First-principles data

1. monoclinic Pb2Sn3HgTe6 (C2/m): GGA-PBEsol volume of the unit cell 748.5 Å³, number of atoms in the cell 24
2. monoclinic CaAl2SiO6 (P21/c): r²SCAN unit cell volume 423.6 Å³, number of formula units Z 4, volume per atom 10.59 Å³
3. LaY3Rh4 (Cm): MACE-MPA-0 (machine-learned potential) unit cell volume (16 atoms) 355.5 Å³
4. cubic Ce(BH4)3 (Fm-3c): r²SCAN unit cell volume 1536 Å³, number of formula units Z 8
5. hexagonal Sc2WB6 (P6/mmm): LDA unit-cell volume (Z = 1) 79.96 Å³
6. monoclinic Mg2MoO4 (C2/c): r²SCAN volume of the unit cell (28 atoms) 446.8 Å³
7. hexagonal Hg3AsS4Cl (P63mc): revTPSS volume of the conventional unit cell (18 atoms) 449.5 Å³, volume per atom 24.97 Å³
8. tetragonal Al4TaC5 (I4/m): r²SCAN conventional cell volume (20 atoms) 199.9 Å³
9. monoclinic K3LuH2F4 (C2/m): PET-MAD-S 1.6 (machine-learned potential) unit cell volume 371.8 Å³, number of atoms in the cell 20
10. trigonal ordered Zr0.5Ti0.5 (P-3m1): GGA-PBEsol volume of the conventional unit cell 78.27 Å³, number of atoms in the cell 4
11. CuAu-ordered InGaSb2 (P-4m2): LDA volume of the unit cell 121.3 Å³, number of atoms in the cell 4
12. HfCo2Ni6Pt19Ag6Au2 (P-3m1): r²SCAN cell volume V (36 atoms) 540.4 Å³
13. scheelite-type PWO: BEEF-vdW cell volume V 383.5 Å³, number of atoms in the cell 24, volume per atom 15.98 Å³
14. orthorhombic La2YRhPd2Sn3 (Amm2): GGA-PBEsol cell volume (Z = 2) 400.4 Å³, volume per atom 22.24 Å³
15. tetragonal germanium (I-42d): r²SCAN volume of the unit cell (12 atoms) 249.2 Å³, volume per atom 20.77 Å³
16. CuAl2Se3Br (Cm): GGA-PBEsol cell volume V 334.9 Å³, number of formula units Z 2
17. tetragonal Mg2GdPd (I4/mmm): HSE12s volume of the unit cell 168.1 Å³, number of formula units Z 2
18. orthorhombic thallium nitrite (Cmc21): GGA-PBEsol conventional cell volume (16 atoms) 284.0 Å³
19. cubic PtIrSi (F-43m): MACE-MPA-0 (machine-learned potential) volume of the unit cell (Z = 4) 204.2 Å³
20. Cu3Au-type PtCu3: EAM (force field) cell volume (4 atoms) 47.20 Å³, volume per atom 11.80 Å³
21. trigonal ordered Si0.5Sn0.5 (P3m1): LDA conventional cell volume 524.4 Å³, number of atoms in the cell 20, volume per atom 26.22 Å³
22. hexagonal Ru5Co (P-6m2): GGA-PBEsol volume of the unit cell (6 atoms) 77.26 Å³
23. rhombohedral Ti2Ta3 (R-3m): GGA-PBEsol volume of the conventional unit cell (hexagonal axes, Z = 3) 257.4 Å³
24. trigonal BiPd2Se3 (P-3m1): r²SCAN cell volume 268.0 Å³, number of atoms in the cell 12, volume per atom 22.33 Å³
25. trigonal ordered Al0.5Ga0.5Sb0.75As0.25 (P3m1): SevenNet-0 (machine-learned potential) unit-cell volume 226.8 Å³, number of atoms in the cell 8
26. cubic nickel orthosilicate (Fd-3m): r²SCAN volume of the unit cell 520.2 Å³, number of atoms in the cell 56
27. trigonal Al5GaAs6 (P31m): PET-MAD-S 1.6 (machine-learned potential) volume of the unit cell 275.2 Å³, number of formula units Z 1
28. hexagonal AgZnSn (P63mc): GGA-PBEsol conventional cell volume 134.1 Å³, number of formula units Z 2, volume per atom 22.35 Å³
29. trigonal strontium digermanide (P-3m1): r²SCAN+D3 conventional cell volume 74.67 Å³, number of atoms in the cell 3, volume per atom 24.89 Å³
30. KAg2SbS3 (P-1): LDA unit cell volume 634.2 Å³, number of atoms in the cell 28, volume per atom 22.65 Å³
31. hexagonal phosphorus pentafluoride (P63/mmc): PBEsol+D3(BJ) volume of the unit cell 144.3 Å³, number of atoms in the cell 12, volume per atom 12.03 Å³
32. D022 VNi3 (I4/mmm): r²SCAN cell volume 87.02 Å³, number of atoms in the cell 8, volume per atom 10.88 Å³